formula  space group  system  theory  remark  result
Ba5CaAg4  C2/m, No. 12  -  r²SCAN  -  energy above the ground-state hull 48 meV atom⁻¹; cohesive energy 2.55 eV atom⁻¹; mass per unit volume 4.58 g/cm3
Ta2Co2Pd  P4/mbm, No. 127  -  r2SCAN + SOC  -  orbital magnetic moment of cobalt with spins along the a axis 0.031 μ_B
Cs2Te3  Cmc21  O on Te's site, site 8b at 0.25 0.33 0.85, in the growth that favours it most  r2SCAN+rVV10 with HSE06 band edges  -  formation energy at the VBM for charge state 0 1.14 eV; formation energy at the VBM for charge state -1 2.59 eV; formation energy at the VBM for charge state -2 3.55 eV
PdRh2Se4  Fd-3m, No. 227  -  r²SCAN  metallic, and in good metals electrons carry most of the heat  ratio of bulk modulus to shear modulus 4.58; speed of sound (longitudinal) 4.33 km/s; transverse wave speed c_T 1.78 km/s; mean sound speed 2.01 km/s; Θ_D 221 K; κ_ph,min 0.59 W/(m K)
YSc2AgN  P4/mmm, No. 123  -  r²SCAN  -  Im ε_inter at ħω = 3 eV 7.6; Im ε_inter at ħω = 5 eV 7.6
BaCaCdSb2  Cmc21, No. 36  -  r2SCAN and r2SCAN+rVV10  signs depend on the cell's orientation  Pockels coefficient r51 1.07 pm/V; Pockels coefficient r23 0.84 pm/V; Pockels coefficient r13 0.64 pm/V; Pockels coefficient r42 0.54 pm/V; Pockels coefficient r33 0.15 pm/V
CdAlSbTe  Pmn21, No. 31  -  HSE  -  calculated energy gap 1.84 eV
HgTiO3  R-3c  -  r2SCAN + SOC  -  electrical conductivity per relaxation time σ/τ of the undoped material at 900 K 0.00014 ×10¹⁸ per Ω m s